Simulation summary

OsV (Pm-3m, No. 221) by r2SCAN meta-GGA -> volume of the unit cell (Z = 1) 27.26 Å³, volume per atom 13.63 Å³
Tl₃RbI₄ (Cmmm, No. 65) by HSE06 hybrid DFT -> unit cell volume 744.4 Å³, number of formula units Z 2
beta-Mg₃As₂ (P-3m1, No. 164) by SevenNet-l3i5 (machine-learned potential) -> unit-cell volume (Z = 1) 108.0 Å³
Co₂NbSc₂ (Immm, No. 71) by r2SCAN meta-GGA -> cell volume V 168.7 Å³, number of atoms in the cell 10
Ta₅Si₃N (P6₃/mcm, No. 193) by GGA-PBEsol -> unit-cell volume (18 atoms) 254.7 Å³, volume per atom 14.15 Å³
NbKS₃ (R3m, No. 160) by GGA-PBEsol -> unit cell volume (hexagonal axes, 15 atoms) 342.9 Å³, volume per atom 22.86 Å³
GaMg₂SbN₄ (Pc, No. 7) by r2SCAN meta-GGA -> unit cell volume 206.1 Å³, number of formula units Z 2
ScCuBaTe₃ (Cmcm, No. 63) by r²SCAN+rVV10 -> volume of the unit cell (Z = 4) 695.0 Å³, volume per atom 28.96 Å³
1T-PtS₂ by BLYP (remark: it relaxed far from the starting structure) -> unit cell volume 123.8 Å³, number of atoms in the cell 3
Ir₂MgBa₃O₉ (P-3m1, No. 164) by r2SCAN meta-GGA -> unit-cell volume (15 atoms) 197.2 Å³
TlBiSnS4 (Pmma) by r2SCAN meta-GGA -> unit-cell volume 414.0 Å³, number of atoms in the cell 14
Au₂Ca (P6/mmm, No. 191) by r2SCAN meta-GGA -> unit cell volume 67.77 Å³, number of formula units Z 1
AlFe₈Ta₂Ti (P3m1, No. 156) by r2SCAN meta-GGA -> unit cell volume 157.4 Å³, number of atoms in the cell 12
TiSe2 (P21/c) by HSE06 hybrid DFT -> unit cell volume (12 atoms) 248.5 Å³
In (Im-3m, No. 229) by MACE-MPA-0 (machine-learned potential) -> unit cell volume 55.01 Å³, number of atoms in the cell 2
VB₄ (C2/m, No. 12) by DFT-LDA -> cell volume V 76.41 Å³, number of atoms in the cell 10
VZnPt7 (Imm2) by MACE-MPA-0 (machine-learned potential) -> volume of the conventional unit cell (18 atoms) 272.2 Å³
PdNi₂Ti (P4/mmm, No. 123) by r2SCAN meta-GGA -> unit cell volume 50.24 Å³, number of formula units Z 1, volume per atom 12.56 Å³
ZrV₉ (P-6m2, No. 187) by PET-MAD-S 1.6 (machine-learned potential) -> unit cell volume (10 atoms) 146.4 Å³
Al₃NiRhPt (I4/mmm, No. 139) by r2SCAN meta-GGA -> conventional cell volume (Z = 4) 314.6 Å³, volume per atom 13.11 Å³
Co₂PrB₂C (I4/mmm, No. 139) by r2SCAN meta-GGA -> volume of the conventional unit cell (Z = 2) 138.1 Å³
Heusler SnCo₂Mn by OFR2 -> volume of the unit cell 206.2 Å³, number of formula units Z 4
MoB4 (R-3m) by r²SCAN+rVV10 -> unit-cell volume (hexagonal axes) 123.5 Å³, number of atoms in the cell 15
SnGe2I6 (R-3) by r²SCAN+rVV10 -> unit cell volume (hexagonal axes, Z = 3) 1005 Å³, volume per atom 37.24 Å³